Calculated properties

According to HSE06 with 15% exact exchange, VMo2O6 (P42/mnm) (share: 15) has a band gap by HSE06 with 15% exact exchange of 0.00 eV.